DFT results

formula & space group & system & functional & remark & calculated energy gap [eV] \\
\hline
Cd₂Sn₂ZnSe₅ & #160 & - & HSE06 & - & 0.6 \\
SnSTe & R-3m & - & HSE06 & - & 0.0 \\
ScAlN2 & P4/mmm & +2.4% biaxial strain in the (001) plane & r2SCAN & - & 1.2 \\
TbSn₃Bi₅ & #6 & - & r²SCAN+rVV10 & 4f levels left out & 0.0 \\